Computed values

Compound & Theory & Remark & Result \\
\hline
Li₂CO₃(001)–Ni(111) interface & r2SCAN+rVV10 & this method failed a lab check: a work of adhesion's change between two substrates & W_sep 0.46 J/m2; W_adh (upper limit 2 × metal surface energy) 0.46 J/m2; wetting angle 145 degrees \\
TlCl(110) (Pm3̄m)/Si(110) (Fd3̄m) & r2SCAN+rVV10 & - & W_sep 0.904 J/m2; closest atomic contact across the interface 2.22 Å; dipole potential step across the interface -1.31 eV \\
F-43m YPtSb(100) on Fm-3m Xe(100) & r2SCAN+rVV10 & - & W_sep 0.199 J/m2; closest atomic contact across the interface 3.54 Å; dipole potential step across the interface 0.666 eV \\
PrMg(100) (Pm3̄m)/Ni₃Sn₄(001) (C2/m) & r2SCAN+rVV10 & - & W_sep 2.36 J/m2; closest atomic contact across the interface 2.63 Å; contact potential difference Φ(PrMg) − Φ(Ni₃Sn₄) -1.82 eV \\
LaS(100) (Fm3̄m)/CuAlO₂(101̄0) (P6₃/mmc) & r2SCAN+rVV10 & this method failed a lab check: work of separation & W_sep 1.18 J/m2 \\
P-4m2 HgCdTe2(001) [zincblende (100)] on Pnnm RuSb2(101) & r2SCAN+rVV10 & - & W_sep 0.88 J/m2; closest atomic contact across the interface 2.75 Å; dipole potential step across the interface -0.06 eV \\
Cu₂SnS₃(010) (Cc)/Si₃Ge(112) (P4̄m2) [diamond structure (110)] & r2SCAN+rVV10 & - & W_sep 2.21 J/m2; closest atomic contact across the interface 2.23 Å; dipole potential step across the interface 0.240 eV \\
Rh(111) on HfO2(101) (tetragonal zirconia structure) & r2SCAN+rVV10 & this method failed a lab check: a work of adhesion's change between two substrates & W_sep 1.54 J/m2; W_adh (upper limit 2 × metal surface energy) 1.54 J/m2; wetting angle 115 degrees \\
Si-terminated Ti₃SiC₂(0001)–Cu(111) interface & r2SCAN+rVV10 & - & W_sep 3.37 J/m2; W_adh (upper limit 2 × metal surface energy) 3.37 J/m2; wetting angle 35.0 degrees; film–substrate separation 1.93 Å \\
NbB(111)–In(101) interface & r2SCAN+rVV10 & - & W_sep 2.30 J/m2; W_adh (upper limit 2 × metal surface energy) 1.03 J/m2; wetting angle 0 degrees; film–substrate separation 2.12 Å \\
NaInSe₂(011̄2) (R3̄m)/Bi₂Se₃O₁₀(100) (C2/c) & r2SCAN+rVV10 & - & W_sep 0.74 J/m2; closest atomic contact across the interface 2.32 Å; dipole potential step across the interface -0.52 eV \\
Si₂CN₄(100) (Aea2)/Ca₃SnO(110) (Pm3̄m) & r2SCAN+rVV10 & - & W_sep 1.39 J/m2; closest atomic contact across the interface 2.43 Å; dipole potential step across the interface 1.98 eV \\
R-3m TlSbTe2(01-12) on R-3m RbSmS2(10-14) & r2SCAN+rVV10 & - & W_sep 0.372 J/m2; closest atomic contact across the interface 2.92 Å; dipole potential step across the interface 0.793 eV \\
P21/m Nb2Se3(10-1) on Pbca HfO2(001) & r2SCAN+rVV10 & this method failed a lab check: work of separation & W_sep 0.365 J/m2 \\
Fm-3m LiI(100) on I4/mcm SrS2(001) & r2SCAN+rVV10 & - & W_sep 0.371 J/m2; closest atomic contact across the interface 2.61 Å; dipole potential step across the interface 0.132 eV \\
PdCoO₂(011̄2) (R3̄m)/Ga₂O₃(100) (C2/m) & r2SCAN+rVV10 & this method failed a lab check: work of separation & W_sep 1.67 J/m2 \\
TaO₂(100) (P4₂/mnm)/ZnSe(110) (F4̄3m) & r2SCAN+rVV10 & this method failed a lab check: work of separation & W_sep 0.259 J/m2 \\
HfN(100) (Fm3̄m)/NbRu(101) (P4/mmm) & r2SCAN+rVV10 & - & W_sep 2.99 J/m2; closest atomic contact across the interface 2.25 Å; contact potential difference Φ(HfN) − Φ(NbRu) -2.33 eV \\
Sc₂C(0001) (P3̄m1)/ScB₁₂(111) (Fm3̄m) & r2SCAN+rVV10 & - & W_sep 4.96 J/m2; closest atomic contact across the interface 2.26 Å; contact potential difference Φ(Sc₂C) − Φ(ScB₁₂) -2.03 eV \\
P63/mmc Zr(0001) on Pm-3n V3Ge(111) & r2SCAN+rVV10 & - & W_sep 4.03 J/m2; closest atomic contact across the interface 2.65 Å; contact potential difference Φ(Zr) − Φ(V₃Ge) 0.137 eV \\
TaN(112̄0) (P6̄m2)/HfS₃(001) (P2₁/m) & r2SCAN+rVV10 & this method failed a lab check: work of separation & W_sep 1.93 J/m2 \\
PtSi(101) (Pnma)/Cu(111) (Fm3̄m), lattice match 2 & r2SCAN+rVV10 & - & W_sep 3.10 J/m2; closest atomic contact across the interface 2.38 Å; contact potential difference Φ(PtSi) − Φ(Cu) 0.150 eV \\
ZrIr₃(100) (Pm3̄m)/MgF₂(110) (P4₂/mnm) & r2SCAN+rVV10 & this method failed a lab check: work of separation & W_sep 0.91 J/m2 \\
IrO₂(110) (P4₂/mnm)/HgIn(112̄0) (R3̄m) & r2SCAN+rVV10 & - & W_sep 2.13 J/m2; closest atomic contact across the interface 2.13 Å; contact potential difference Φ(IrO₂) − Φ(HgIn) 2.04 eV \\